DFT results

Formula  Symmetry  Method  Remark  Result
cubic Hf2MoFe  Fm-3m, #225  MACE-MPA-0 (machine-learned potential)  -  conventional cell volume 272.4 Å³; number of atoms in the cell 16; volume per atom 17.03 Å³
trigonal LiGaSe2  P3_121, #152  rev-vdW-DF2  -  conventional cell volume 275.0 Å³; number of formula units Z 3
trigonal TaNb2AuC2S  P3m1, #156  r²SCAN  -  conventional cell volume (Z = 1) 100.2 Å³
PbSn3S8  Cmmm  PBE  -  conventional cell volume 615.8 Å³; number of formula units Z 2
tetragonal Ti4RuPd  P4/mmm, #123  LDA  -  conventional cell volume 87.96 Å³; number of atoms in the cell 6
tetragonal SnSiO4  I-4, #82  LDA  -  conventional cell volume 190.8 Å³; number of formula units Z 2
cubic Rb2Ni2(SO4)3  P2_13, #198  r2SCAN+U  -  conventional cell volume 982.7 Å³; number of formula units Z 4
zinc blende GaN  -  PBEsol  -  conventional cell volume (8 atoms) 91.06 Å³
Ba2CoCuN  P4/mmm  BEEF-vdW  -  conventional cell volume (5 atoms) 118.3 Å³
monoclinic Sc2GaAlN4  C2/m, #12  MACE-MPA-0 (machine-learned potential)  -  conventional cell volume 164.2 Å³; number of formula units Z 2
rhombohedral PtAu  R-3m, #166  r²SCAN  -  conventional cell volume (hexagonal axes) 97.83 Å³; number of atoms in the cell 6
Ti3MoSi3Ge  Pmm2  PET-MAD-S 1.6 (machine-learned potential)  -  conventional cell volume 118.4 Å³; number of atoms in the cell 8
LaIn2BiTe4  P2/m  LDA  -  conventional cell volume 265.0 Å³; number of atoms in the cell 8
trigonal SrGaGeH  P3m1, #156  PBEsol  -  conventional cell volume 74.21 Å³; number of atoms in the cell 4
cubic Mg2Si  Fm-3m, #225  PBE  -  conventional cell volume (12 atoms) 261.6 Å³
VGe2Sb  R3m  LDA  -  conventional cell volume (hexagonal axes) 229.7 Å³; number of formula units Z 3
tetragonal Hf8CuRuRh2  I4/mmm, #139  PBEsol  -  conventional cell volume 434.6 Å³; number of formula units Z 2
o-SiP2  Pnma, #62  HSE06  -  conventional cell volume (Z = 8) 536.4 Å³
tetragonal Ca2Pb2TeS3  I4/mmm, #139  MACE-MPA-0 (machine-learned potential)  -  conventional cell volume 445.3 Å³; number of formula units Z 2
W2Pt3  I4/mmm  OFR2  -  conventional cell volume 151.7 Å³; number of formula units Z 2
hexagonal Ti5Ga3  P6_3/mcm, #193  r²SCAN  -  conventional cell volume (Z = 2) 263.2 Å³
tetragonal Y2CrPt3Si4  P-4m2, #115  SevenNet-l3i5 (machine-learned potential)  -  conventional cell volume 172.0 Å³; number of formula units Z 1; volume per atom 17.20 Å³
trigonal Ga3NAs2  P3m1, #156  LDA  -  conventional cell volume 110.2 Å³; number of atoms in the cell 6; volume per atom 18.37 Å³
GaSn  I-4m2  optB88-vdW  -  conventional cell volume (Z = 2) 100.1 Å³
rhombohedral ordered Ge0.25Si0.75  R3m, #160  PET-OMat-S (machine-learned potential)  -  conventional cell volume (hexagonal axes) 253.6 Å³; number of atoms in the cell 12; volume per atom 21.13 Å³
cubic Au2TiAl  Fm-3m, #225  PBEsol  -  conventional cell volume (16 atoms) 259.3 Å³
luzonite-type Ga0.75In0.25N  -  revPBE  -  conventional cell volume (8 atoms) 105.5 Å³; volume per atom 13.18 Å³
In4SbAs3  P-43m  r2SCAN+D4  -  conventional cell volume (8 atoms) 238.7 Å³
Cu2HfSe3  C2/m  HSE06  -  conventional cell volume 510.4 Å³; number of formula units Z 4; volume per atom 21.27 Å³
monoclinic Ga2AlN2P  C2, #5  PBEsol  doubtful: it relaxed to a cell whose proportions differ from the given one's by over 8%  conventional cell volume 164.9 Å³; number of atoms in the cell 12
orthorhombic LaIn4  Imma, #74  r²SCAN  -  conventional cell volume 534.4 Å³; number of formula units Z 4
monoclinic Sn2Ge2Se3Te3  Cm, #8  PBE  -  conventional cell volume 573.2 Å³; number of formula units Z 2